Ba2NiReO6 in Fm-3m
functional: r²SCAN
share of the positive part of the expansion at 300 K that modes with a negative Grüneisen parameter cancel, by r2SCAN: 0.00 %
mean linear thermal expansion at 300 K in the full quasi-harmonic approximation by r2SCAN: 12.2 10⁻⁶/K
thermal pressure coefficient with every mode excited by r2SCAN: 5.61 MPa/K

ordered Rb₁.₅K₀.₅LiFeF₆ in Pn3̄m, No. 224
functional: r²SCAN
share of the positive part of the expansion at 300 K that modes with a negative Grüneisen parameter cancel, by r2SCAN: 0.00 %

cubic BiK₃
functional: r2SCAN+rVV10
share of the positive part of the expansion at 300 K that modes with a negative Grüneisen parameter cancel, by r2SCAN: 0.00 %
adiabatic warming under pressure at 300 K by r2SCAN with dispersion forces: 38.8 K/GPa